| Crystal | Symmetry | Theory | Remark | Result |
|---|---|---|---|---|
| hafnium zirconium chloride HfZr2Cl6 | #8 | r2SCAN+rVV10 | - | magnetic moment 0.00 μB/formula unit |
| CrNi2Ga2 | Pm | r2SCAN | - | total magnetic moment per formula unit 0.02 μB |
| intermetallic DyTl | #221 | HSEsol | other calculations of this phase find no net moment | total spin moment 4.97 μB per formula unit |
| tantalum selenide Ta5Se2 | #139 | r2SCAN+rVV10 | - | magnetic moment 0.00 μB/formula unit |
| Sn5Se6 | C2/m | optB86b-vdW | - | magnetic moment 0.00 μB per formula unit |
| radium cobalt fluoride RaCoF6 | #166 | r2SCAN+U | - | net magnetic moment 0.00 μB/formula unit |
| Li2HF | P3m1 | r2SCAN | - | magnetic moment 0.00 μB/formula unit |
| Ca8La8Mn7Fe8ZrO48 | #1 | r2SCAN+U | - | total spin moment 61.00 μB/formula unit |
| SnNb2O4 | R3m | r2SCAN+rVV10 | - | net moment per formula unit 0.00 μB |
| intermetallic SrMn2Bi2 | #164 | PBEsol | not the ground state | magnetic moment per formula unit 8.68 μB |
| double perovskite barium manganese tungstate | #225 | PBEsol | not the ground state | net magnetic moment 4.92 μB/formula unit |
| PbCu2MgSe4 | I-4 | r2SCAN | - | total magnetic moment 0.00 μB/formula unit |
| V20Si4C7As | #35 | r2SCAN | - | total magnetic moment 0.00 μB/formula unit |
| Zr3Ti2Sb3S | P63/mcm | r2SCAN | - | total magnetic moment per formula unit 0.00 μB |
| Ag6Al2Si2O9 | #2 | r2SCAN | - | net magnetic moment 0.00 μB per formula unit |
| strontium aluminum nitride Sr3AlN3 | #176 | r2SCAN | - | magnetic moment per formula unit 0.00 μB |
| apatite-type Ba5(AsO4)3F | - | r2SCAN | - | magnetic moment 0.00 μB/formula unit |
| CuIn31P31I | #160 | r2SCAN+rVV10 | - | net magnetic moment 0.00 μB per formula unit |
| iron gold arsenide Fe2Au5As3 | #31 | r2SCAN+rVV10 | the magnetic order is undecided | net moment per formula unit 1.57 μB |
| niobium vanadium oxide NbVO4 | #31 | HSE06 | another spin order may be lower | total magnetic moment 2.00 μB per formula unit |
| intermetallic Sc2TaFe2 | #65 | r2SCAN | - | magnetic moment 0.00 μB per formula unit |
| copper indium gallium sulfide Cu2InGaS4 | #82 | r2SCANh | - | net magnetic moment 0.00 μB/formula unit |
| Tm2HfO4Br2 | #68 | PBE | 4f moments left out | net moment 0.00 μB/formula unit |
| manganese bismuth arsenide Mn4Bi3As | #187 | LDA | other calculations of this phase find no net moment | magnetic moment 14.07 μB per formula unit |